Formula; Space group; Method; Result
Cs2Au4Cd5; Fmmm; r²SCAN; unit cell volume (Z = 4) 1291 Å³
Al2NP; P-4m2; PET-OMAD-S (machine-learned potential); "cell volume 59.11 Å³; number of atoms in the cell 4"
Sc2AlN3; Cm, no. 8; MACE-MPA-0 (machine-learned potential); "volume of the conventional unit cell 297.1 Å³; number of formula units Z 4"
BaPtGe3; I4mm, no. 107; r²SCAN; volume of the unit cell (10 atoms) 216.6 Å³
CuCoIn2Se5; P1; r2SCAN+rVV10; unit cell volume (Z = 8) 1661 Å³
Zn5Se2Te3; R3m, no. 160; SevenNet-0+D3(BJ) (machine-learned potential); "cell volume V (hexagonal axes) 777.2 Å³; number of formula units Z 3; volume per atom 25.91 Å³"
Nb3V3O8; P21, no. 4; r2SCAN+U; "volume of the conventional unit cell 315.3 Å³; number of formula units Z 2; volume per atom 11.26 Å³"
Hg4SnS5; R-3m, no. 166; vdW-DF-C09; "conventional cell volume (hexagonal axes) 634.2 Å³; number of atoms in the cell 30"
Y4PtSe3; I4/mmm, no. 139; r²SCAN; "cell volume V 389.3 Å³; number of atoms in the cell 16"
Ba2Cu3CoS4; C222, no. 21; GGA-PBEsol; "unit cell volume 360.8 Å³; number of atoms in the cell 20; volume per atom 18.04 Å³"
Nb3Te2; I4/mmm, no. 139; rev-vdW-DF2; "conventional cell volume 229.4 Å³; number of formula units Z 2; volume per atom 22.94 Å³"
Pt2Ni2AgRu3; Amm2, no. 38; r²SCAN; "unit cell volume 219.2 Å³; number of formula units Z 2"
KV2O4; C2/m, no. 12; r²SCAN; "volume of the conventional unit cell 187.0 Å³; number of atoms in the cell 14; volume per atom 13.36 Å³"
Cs2LaBiSe4; P2/m, no. 10; r²SCAN; cell volume V (Z = 1) 283.3 Å³
L1₂-ordered Pt3Ag; -; r2SCAN+SOC; unit cell volume (Z = 1) 62.43 Å³
In5NP4; R3m; r2SCAN+SOC; "unit cell volume (hexagonal axes) 708.2 Å³; number of formula units Z 3; volume per atom 23.61 Å³"
V2Ni8AlGa; P-1, no. 2; BEEF-vdW; "conventional cell volume 140.8 Å³; number of formula units Z 1; volume per atom 11.73 Å³"
Sr8MgIn2; Immm; r2SCAN+D3(BJ); "unit-cell volume 898.9 Å³; number of atoms in the cell 22"
KHCl2; C2/c, no. 15; r²SCAN; "volume of the conventional unit cell 427.5 Å³; number of formula units Z 4"
Cs2SrV4O12; P4/mmm; MACE-MPA-0 (machine-learned potential); "volume of the unit cell 374.1 Å³; number of atoms in the cell 19; volume per atom 19.69 Å³"
Pd3Te2Se6; R-3, no. 148; r²SCAN; unit cell volume (hexagonal axes, 33 atoms) 773.5 Å³
SrNiSiGe2; Fmm2, no. 42; MACE-MPA-0 (machine-learned potential); "cell volume V 378.0 Å³; number of formula units Z 4; volume per atom 18.90 Å³"
Pd7Al12; P3m1, no. 156; r²SCAN; unit cell volume (Z = 1) 312.4 Å³
HfRuPdSi2; I-4m2, no. 119; PET-OMat-S (machine-learned potential); volume of the unit cell (10 atoms) 155.7 Å³